Calculated properties

## arsenic-doped ZnTe with a dopant concentration of 10^18.35 cm⁻³, grown at 950 °C and anion share 0.42
VASP (PBEsol) results
remark: in holes, at the solubility limit
log10 of the maximum achievable doping in cm⁻³: 20.27

## SnS grown at 200 °C and anion share 1 with Na and Ge doping concentrations of 10^19.42 and 10^20.7 cm⁻³
Our DFT code (r2SCAN) results
remark: in holes, at the solubility limit
log10 of the maximum achievable doping in cm⁻³: 19.25

## GaSb, doped with 10^18.2 cm⁻³ Zn, grown at 400 °C with anion share 0.4 and 10^−3 bar of hydrogen, annealed at 350 °C
VASP (PBEsol with hybrid band edges) results
remark: in holes, at the solubility limit
log10 of the maximum achievable doping in cm⁻³: 19.90

## CuAlO2, doped with 10^15.7 cm⁻³ Mg and 10^16 cm⁻³ Ag, grown at 1100 °C with anion share 0.2 and copper share 0.9
VASP (PBEsol with hybrid band edges) results
remark: in holes, at the solubility limit
log10 of the maximum achievable doping in cm⁻³: 17.48